Formula & Space group & Method & Result \\
\hline
tetragonal ScZr$_4$N$_5$ & I4/m & r2SCAN & crystal elongation from the Wulff construction 1; Wulff shape flatness 1; weighted surface energy γ̄ (Wulff shape) 1.58 J m⁻²; formation energy of a 5 nm nanoparticle -1.838 eV/atom; degree of sphericity of the equilibrium crystal habit 0.81 \\
tetragonal Y$_4$ZrN$_5$ & I4/m & r2SCAN & crystal elongation from the Wulff construction 1; Wulff shape flatness 1.04; weighted surface energy γ̄ (Wulff shape) 1.21 J m⁻²; formation energy of a 5 nm nanoparticle -1.809 eV/atom; degree of sphericity of the equilibrium crystal habit 0.81 \\
tetragonal LaGa$_6$ & P4/nbm & r2SCAN+rVV10 & crystal elongation from the Wulff construction 1.27; Wulff shape flatness 1; percentage area of the main crystallographic form in the equilibrium habit 50 %; weighted surface energy γ̄ (Wulff shape) 0.98 J m⁻²; formation energy of a 5 nm nanoparticle -0.258 eV/atom; degree of sphericity of the equilibrium crystal habit 0.95 \\
tetragonal SrMgIn$_3$ & I$\bar{4}$m2 & r2SCAN+rVV10 & crystal elongation from the Wulff construction 1; Wulff shape flatness 1; percentage area of the main crystallographic form in the equilibrium habit 43 %; weighted surface energy γ̄ (Wulff shape) 0.799 J m⁻²; formation energy of a 5 nm nanoparticle -0.268 eV/atom; degree of sphericity of the equilibrium crystal habit 0.94 \\
orthorhombic Ni$_3$O$_4$ & Cmmm & r2SCAN & crystal elongation from the Wulff construction 1.14; Wulff shape flatness 1.111; weighted surface energy γ̄ (Wulff shape) 1.32 J m⁻²; formation energy of a 5 nm nanoparticle -1.006 eV/atom \\
orthorhombic SrCuO$_2$ & - & r2SCAN & crystal elongation from the Wulff construction 1.1; Wulff shape flatness 1; percentage area of the main crystallographic form in the equilibrium habit 54 %; weighted surface energy γ̄ (Wulff shape) 0.789 J m⁻²; formation energy of a 5 nm nanoparticle -1.844 eV/atom; degree of sphericity of the equilibrium crystal habit 0.87 \\
cubic Zr$_4$MoNi & F$\bar{4}$3m & r2SCAN & crystal elongation from the Wulff construction 1; Wulff shape flatness 1; weighted surface energy γ̄ (Wulff shape) 1.95 J m⁻²; formation energy of a 5 nm nanoparticle 0.106 eV/atom; degree of sphericity of the equilibrium crystal habit 0.98 \\
Sc12Ni6Al & Im-3 & r2SCAN+rVV10 & crystal elongation from the Wulff construction 1; Wulff shape flatness 1; weighted surface energy γ̄ (Wulff shape) 1.62 J m⁻²; formation energy of a 5 nm nanoparticle -0.114 eV/atom; degree of sphericity of the equilibrium crystal habit 0.98; contribution of {100} to the surface area of the equilibrium crystal shape (ECS) 16.5 % \\